Calculated properties

1. Tl2Ag2ZrTe4 (C222): r2SCAN+rVV10 magnetic moment 0.00 μB/formula unit
2. tri-alpha-PbO2-type ZnTa₂O₆: r2SCANh magnetic moment 0.00 μB per formula unit
3. MnGa (I41/amd): r2SCAN total spin moment 3.11 μB/formula unit
4. YN (P6₃/mmc, #194): r2SCAN magnetic moment 0.00 μB per formula unit
5. NiHfS₃ (R3c, #161): r2SCAN+rVV10 M_tot per f.u. 0.00 μ_B
6. Fe₂Ni (Fd3̄m, #227): LDA (remark: another spin order may be lower) magnetic moment per formula unit 4.84 μB
7. Pr₄SiTe₃ (I4/mmm, #139): r2SCAN+rVV10 (remark: 4f moments left out) net magnetic moment 0.00 μB per formula unit
8. DyInCu₃Au (R3m, #160): GAM (remark: another spin order may be lower) net magnetic moment 4.74 μB/formula unit
9. PbMg₄GeV₂O₁₂ (I4̄2d, #122): r2SCAN total magnetic moment per formula unit 0.00 μB
10. Fe₄CoPd₃ (P4/mmm, #123): MS1 (remark: another spin order may be lower) total spin moment per formula unit 15.23 μB
11. NbNi₂As₃ (Pnma, #62): r2SCAN+rVV10 total spin moment 0.00 μB/formula unit
12. MgMnPd2 (P4/mmm): r2SCAN total magnetic moment 0.00 μB/formula unit
13. BaCo₂RuO₅ (P6₃mc, #186): r2SCAN+U total spin moment 0.00 μB/formula unit
14. MgZn₄S₅ (I4̄, #82): r2SCAN+rVV10 total spin moment 0.00 μB per formula unit
15. NaMoGa2F6 (Fm-3m): r2SCAN (remark: another spin order may be lower) magnetic moment 3.0 μB per formula unit
16. Ca₃In₂Br₈ (R3̄m, #166): r2SCAN+rVV10 magnetic moment 0.00 μB per formula unit
17. HfTiNbMn₃ (I4/mmm, #139): r2SCAN (remark: doubtful; another spin order may be lower) total spin moment 2.00 μB/formula unit
18. GeAt₂ (P3̄m1, #164): vdW-DF-cx total spin moment per formula unit 0.00 μB
19. L12 FeNi₃: LDA M_tot 4.63 μB per formula unit
20. CoFe₄AlO₈ (R3m, #160): r2SCAN+U net moment 8.00 μB/formula unit
21. Th₃Ni₄ (Immm, #71): PBE M_tot per f.u. 0.00 μ_B
22. CaPb(BO₃)₂ (R3̄, #148): r2SCAN total magnetic moment per formula unit 0.00 μB
23. RbScS₂ (R3̄m, #166): HSE06 total magnetic moment 0.00 μB per formula unit
24. CrVO(PO4) (C2/c): r2SCAN net moment 0.00 μB/formula unit